Simulation summary

[DFT-r2SCAN] BeNa2GeO4 (P21/c), at T = 600 K: force from third-order IFCs as % of that from second-order IFCs at classical thermal displacements = 23, percent of heat-carrying phonon scattering due to four-phonon processes = 22, coherence contribution to lattice thermal conductivity in percent = 36
[DFT-r2SCAN] AlRuCoGe (F-43m): lightness in the CIE L*a*b* color space = 75, a* value = 1, b* = -1, chroma (C*_ab) = 1
[DFT-r2SCAN] ZnPd2Ca2 (C2/c): lightness in the CIE L*a*b* color space = 80, a* value = 2, b* = 12, chroma (C*_ab) = 12
[DFT-r2SCAN] WC-type NbN, neutral vacant N site (Va_N), N-rich: E_form = 4.69 eV
[PET-OMat-S (machine-learned potential)] MgGeN2 (R3m): elastic stiffness constant C44 = 54.93 GPa, Poisson's ratio (Hill) = 0.266, longitudinal wave velocity of the polycrystalline aggregate = 7.191 km s⁻¹, S-wave velocity of the polycrystalline material = 4.059 km s⁻¹, θ_D from elastic constants = 582.0 K
[DFT-HSE06] GaInMo2O8 (Imm2), external pressure of 2.5 GPa: net spin moment = 0.17 μB/atom
[r2SCAN+rVV10] Zn2CuRhCa4 (P-6m2): Bader partial charge averaged over Ca sites = 1.13 e, Bader partial charge averaged over Rh sites = -1.73 e, Bader partial charge averaged over Cu sites = -1.11 e, Bader partial charge averaged over Zn sites = -0.83 e
[DFT-r2SCAN] PdTi6Sb(111) slab (Pm-3), terminated by half a plane of Sb over 3 Ti: surface energy = 1.86 J/m2
[DFT-r2SCAN] Ga2IrZr6 (P-62m): spectral reflectance R(λ) at 450 nm = 53 %, spectral reflectance R(λ) at 550 nm = 51 %, spectral reflectance R(λ) at 633 nm = 53 %, spectral reflectance R(λ) at 650 nm = 53 %
[r2SCAN with HSE06 band edges] Mg2Si2AsP3 (C2), C replacing P (C_P), 2b (0 0.72 0.5), allowed μ_i giving the lowest defect E_form: formation energy in the 0 charge state with the Fermi level at the valence band maximum = 3.02 eV, formation energy in the -1 charge state with the Fermi level at the valence band maximum = 3.12 eV
[r2SCAN+rVV10 with HSE06 band edges] monoclinic Mg3P2O8 (011) grown on orthorhombic SrZnO2 (100): ΔE_v (film relative to the substrate) = -2.12 eV, ΔE_c (film relative to the substrate) = 1.27 eV
[DFT-r2SCAN] V3Ba5O12F(10-10) slab (P63/m), terminated by BaO2 over Ba2O and, on the other side, terminated by Ba over O: avg. surface energy γ_s = 0.78 J/m2, occupied surface-state level above the bulk VBM = 0.92 eV, lowest empty surface level below the bottom of the conduction band = 0.16 eV, mean direction-averaged surface stress (tensile positive) = -0.2 N/m
[r2SCAN+rVV10 with HSE06 band edges] tetragonal PbF4 (001) grown on rhombohedral NiBr2 (0001): ΔE_v (film relative to the substrate) = -2.99 eV, ΔE_c (film relative to the substrate) = -2.51 eV
[DFT-r2SCAN] NaCa3RuO6 (R-3c): VB1–VB2 splitting in the spin channel of the VBM = 0.00 eV
[DFT-HSE06] IrFe3 (P4/mmm), biaxial ε_∥ = +3.6%, (001) plane: mean density of states in a window of roughly ±0.2 eV centred on E_F = 0.235 states/eV per atom, spin polarization ratio near the Fermi energy = -13.92 %, largest on-site spin moment = 3.244 μB
[DFT-r2SCAN] AlZnAu2Mg (P3m1): imaginary part of the interband dielectric function at 3 eV = 18, imaginary part of the interband dielectric function at 5 eV = 3.9